According to PBEsol, cubic Sr2ReCdO6 (Fm-3m) has a magnetic moment per atom of 0.10 Bohr magnetons per atom.
According to HSE06 + spin-orbit coupling, holes in hexagonal SrGaSbO (P6_3mc) has a maximum PF/τ at 300 K of 5.0 ×10¹⁰ W/(m K² s), a maximum PF/τ at 600 K of 12 ×10¹⁰ W/(m K² s) and a maximum PF/τ at 900 K of 23 ×10¹⁰ W/(m K² s).
According to HSE06, CaGa2Si2As4 (R-3m) (carriers: electrons) has an effective mass m* of electrons along the axis of smallest mass from the HSE06 hybrid functional of 0.28 m_0, a HSE06 electron effective mass along the heaviest direction of 0.30 m_0, an assured conduction-band density of states effective mass at the HSE06 level of 0.65 m_0, a HSE06 Fermi surface complexity factor for electrons of 3.3, an assured Fermi surface complexity factor for electrons from HSE06 of 3.3 and a minimum same-k energy spacing from the lowest conduction band to the next near the conduction band minimum in HSE06 of 0.32 eV.
According to r²SCAN, tetragonal HfCoGa2 (I4mm) has a 4p orbital population per Ga atom (occupied states) of 2.3 and a band center ε_4p − EF of occupied Ga states of -3.64 eV.
At the r²SCAN level, monoclinic Sc2Mn3Co (C2/m) shows a shear modulus of 61 GPa and a modulus of elasticity of 148 GPa.
According to r²SCAN, cubic VFe4Rh (F-43m) has a real permittivity ε′ at 633 nm of -1.2 and an ε2 at 633 nm of 27.
According to r2SCAN+rVV10, the 121Sb Mössbauer spectrum of Sr5CaSb4 (C2/m) has an average isomer shift relative to InSb of 1.33 mm/s.
At the r²SCAN level, tetragonal Pd3InAl2 (P4/mmm) shows a shear modulus of 52.7 GPa, a modulus of elasticity of 142 GPa, a Poisson's ratio of 0.34, a theoretical density of 8.83 g/cm3, a hydrostatic bulk modulus of 152 GPa and a Ranganathan–Ostoja-Starzewski anisotropy index of 0.61.
At the r²SCAN level, CaInSn (P63/mmc) shows an imaginary part of the interband dielectric function at 3 eV of 20 and an imaginary part of the interband dielectric function at 5 eV of 5.9.
At the HSE06 level, rhombohedral CsLuSSe (R3m) shows a mean atomic volume of 29.8 A^3/atom.
According to r2SCAN+D3(BJ), monoclinic copper gallium telluride (Pm) has an a-axis length of 4.149 Å, a b lattice parameter of 4.120 Å, a c-axis length of 6.082 Å, a theoretical density of 6.208 g/cm3, a mean nearest-neighbour distance of 2.634 Å and a ∠(a, c) of the conventional cell of 92.04 °. Experiment gives CuGaTe2 (chalcopyrite, I-42d) a density of 5.99 g/cm³.
According to LDA, Nb2TaAl (P4/mmm) has a calculated band-gap energy of 0.00 eV.
At the r²SCAN level, tetragonal Ta4Zn5 (I4/mmm) shows a 5d orbital population per Ta atom (occupied states) of 4.4, a band center ε_5d − EF of occupied Ta states of -2.11 eV, a 3d orbital population per Zn atom (occupied states) of 9.9 and a band center ε_3d − EF of occupied Zn states of -7.33 eV.
According to r²SCAN, orthorhombic Ag3Cu (Pmm2) has a calculated band-gap energy of 0.00 eV.
According to r²SCAN, orthorhombic Rb2Zn5As4 (Cmcm) has a hole eff. mass (a direction) of 0.26 m_0, a c-axis hole effective mass of 0.81 m_0 and a hole effective mass along the b axis of 0.93 m_0.
At the r²SCAN level, CaPd4In3 (P4/mmm) shows a shear modulus of 32.1 GPa, a modulus of elasticity of 87.5 GPa, a Poisson's ratio of 0.36, a theoretical density of 9.21 g/cm3, a hydrostatic bulk modulus of 106 GPa and a Ranganathan–Ostoja-Starzewski anisotropy index of 1.1.
At the r2SCAN+rVV10 level, F-43m ZnS(100) covered by P6_3mc GaN(11-20) shows a work of separation (WoS) of 1.58 J m-2, a shortest interatomic distance across the interface of 1.93 Å and an interfacial dipole energy of 0.610 eV.
According to r²SCAN, La5CoPb3 (P63/mcm) has a mean net atomic charge of La from Bader analysis of 1.29 e, a mean net atomic charge of Co from Bader analysis of -1.33 e and a mean net atomic charge of Pb from Bader analysis of -1.70 e.
According to r2SCAN+rVV10 shifted to the HSE06 gap, monoclinic Cs3TbDy2Se6 (C2/m) (remark: 4f levels left out) has a direct absorption onset at α = 1 μm⁻¹ of 3.30 eV, a calculated E_onset − Eg of 0.74 eV, a direct absorption onset at α = 10 μm⁻¹ of 3.39 eV, a direct contribution to the absorption coefficient at 589 nm of 0.00 per μm and a maximum theoretical PV efficiency for a 0.5-micrometer-thick absorber (direct absorption only) of 1.7 %.
At the DD-RSH-CAM level, a carbon substitutional on oxygen (C_{O}) in B3 zinc oxide shows a (+4/+3) defect level below the bottom of the conduction band of 2.04 eV, a (+1/0) defect level above the top of the valence band of 2.19 eV, a donor ionization energy (+1/0) of 1.54 eV, an acceptor ionization energy (0/−1) of 3.35 eV and a (0/−1) defect level below the bottom of the conduction band of 0.38 eV.
According to r2SCAN + spin-orbit coupling, electron transport in monoclinic In2Te2S (C2/m) has a maximum power factor per unit relaxation time (PF/τ) for Seebeck magnitudes ≥ 100 μV/K at 300 K of 7.0 ×10¹⁰ W/(m K² s) and a maximum power factor per unit relaxation time (PF/τ) for Seebeck magnitudes ≥ 100 μV/K at 600 K of 24 ×10¹⁰ W/(m K² s).
At the r²SCAN level, cubic YAg4Al (F-43m) shows a mean atomic volume of 19.4 A^3/atom.
According to r²SCAN, monoclinic Sr2MgAg2 (C2/c) has an unscreened Drude ħω_p of 3.70 eV, a minimum Drude plasma frequency over polarization directions of 3.48 eV, a lowest plasmon energy of 4.37 eV, a width of the transparent window on the high-energy side of the plasmon of 0.00 eV, a plasmonic figure of merit −ε′/ε″ at 633 nm of 1.5 and a solar absorptance of an opaque sample of 25 %.
According to r2SCAN+rVV10, tetragonal Sr8As5Br (I-4) has an energy above the convex hull of 0.0 meV atom⁻¹, an E_coh per atom of 3.83 eV per atom and a theoretical density of 4.55 g/cm3.
At the HSE06 level, monoclinic Sm3Si2O6Cl5 (C2/m) (remark: 4f levels left out) shows a calculated band-gap energy of 6.07 eV.
According to r2SCAN+rVV10 and r2SCAN, tetragonal AgIn5Te8 (P-42m) has an electron Fröhlich coupling constant of 0.260, a binding energy of the electron polaron of 4.4 meV, an electron effective mass including polaronic renormalisation of 0.11 m_0 and an effective LO phonon energy ħω_LO of 17 meV.
According to G0W0 with spin-orbit coupling, gamma-In2Se3 (P61) has a calculated band-gap energy of 2.24 eV. Experiment gives it a band gap of 2.0 eV (γ, approximate).
At the r²SCAN level, trigonal Rb2LiMnH6(20-21) (P-3m1) (remark: may be polar) shows a surface energy of 0.40 J m-2.
At the HSE06 level, monoclinic AlInGa2Sb3As (Cm) shows an enthalpy of formation of -0.29 eV per atom.
According to r2SCAN+rVV10, tetragonal CuAu2InTe4 (I-42m) has an unscreened Drude ħω_p of 3.57 eV, a minimum Drude plasma frequency over polarization directions of 3.39 eV, a lowest plasmon energy of 1.71 eV, a width of the transparent window on the high-energy side of the plasmon of 0.00 eV, a solar absorptance of an opaque sample of 58 % and a T_vis of a 10 nm film of 63 %.
At the r2SCAN+rVV10 level, Pm-3m MgAg(100) covered by I4_1md NbP(001) shows a shortest interatomic distance across the interface of 2.84 Å.
At the r²SCAN level, omega-tantalum shows a near-Fermi-level density of states (DOS, window half-width ≈ 0.4 eV) of 0.950 states/eV per atom.